Calculated properties

According to r2SCAN+rVV10, LiTlBa$_2$Mg$_4$W$_2$O$_8$(PO$_4$)$_4$ [R3, #146] has a unit cell volume (hexagonal axes) of 1424 Å³, a number of atoms in the cell of 114 and a volume per atom of 12.49 Å³.
At the PET-MAD-S 1.6+D3(BJ) (machine-learned potential) level, ordered Hf$_{0.25}$Zr$_{0.75}$O$_2$ [Cmmm, #65] shows a unit cell volume (24 atoms) of 304.7 Å³ and a volume per atom of 12.70 Å³.
At the PBE level, CaSO4 [F-43m] shows a cell volume of 621.1 Å³ and a number of formula units Z of 4.
According to SevenNet-l3i5 (machine-learned potential), VFe$_2$Pt$_2$ [C2/m, #12] (remark: doubtful: it relaxed to a cell whose proportions differ from the given one's by over 8%) has a volume of the unit cell of 131.7 Å³ and a number of formula units Z of 2.
At the r2SCAN level, CaPt2P2 [I4/mmm] shows a unit-cell volume (Z = 2) of 169.2 Å³.
According to r2SCAN+rVV10, Ni3S2 [R32] has a unit-cell volume (hexagonal axes, 15 atoms) of 194.7 Å³.
According to PBEsol, KCu3MnS4 [P-43m] has a unit cell volume (Z = 1) of 181.7 Å³.
At the PBEsol level, Sr$_2$Ca$_2$Sn$_3$GeN$_4$ [Pm, #6] shows a unit cell volume of 225.7 Å³, a number of atoms in the cell of 12 and a volume per atom of 18.81 Å³.
At the LDA level, RbLaSe$_2$ [R-3m, #166] shows a conventional cell volume (hexagonal axes) of 382.8 Å³ and a number of atoms in the cell of 12.
At the PBE level, LiGaGe-type lithium zinc antimonide shows a unit cell volume of 124.7 Å³, a number of atoms in the cell of 6 and a volume per atom of 20.78 Å³.
According to r2SCAN+rVV10, CsTlSnSe$_3$ [Cmc2$_1$, #36] has a unit cell volume (Z = 4) of 811.9 Å³ and a volume per atom of 33.83 Å³.
At the MACE-MPA-0 (machine-learned potential) level, Ni$_2$GaAs [Pmn2$_1$, #31] shows a volume of the unit cell of 111.4 Å³, a number of formula units Z of 2 and a volume per atom of 13.93 Å³.